{"compound": "monoclinic TlIn₅I₆", "space_group": "C2/m", "method": "r2SCAN+rVV10", "average volume per atom [Å3/atom]": 41}
{"compound": "tetragonal Cs₂SnBr₄I₂", "space_group": "I4/mmm", "method": "PET-OMAD-S (machine-learned potential)", "average volume per atom [Å3/atom]": 38}